Simulation summary

PdNi₃K₂F₁₂ (R-3m) was studied in r²SCAN+U, where its cell volume (hexagonal axes) equals 808.4 Å³, its number of atoms in the cell equals 54 and its volume per atom equals 14.97 Å³.
TlI2 (P21/c) was studied in r²SCAN+rVV10, where its cell volume (Z = 4) equals 506.8 Å³ and its volume per atom equals 42.23 Å³.
Within DFT-PBEsol, SnAgCsCl₆ (P312) is found to have a cell volume (Z = 1) of 300.8 Å³.
SnZnCaN₂ (Pnma) was studied in DFT-r2SCAN, where its cell volume (Z = 8) equals 600.0 Å³ and its volume per atom equals 15.00 Å³.
In₅Ni (P4/mmm) was studied in WC, where its cell volume (Z = 1) equals 133.2 Å³.
RuLaSiO₅ (P2₁/c) was studied in DFT-r2SCAN, where its cell volume equals 409.0 Å³, its number of atoms in the cell equals 32 and its volume per atom equals 12.78 Å³.
MgAl2S4 (I-4) was studied in DFT-HSE06, where its cell volume equals 313.3 Å³ and its number of formula units Z equals 2.
ScGe₂SbTe₅ (P3m1) was studied in rev-vdW-DF2, where its cell volume equals 262.4 Å³, its number of atoms in the cell equals 9 and its volume per atom equals 29.16 Å³.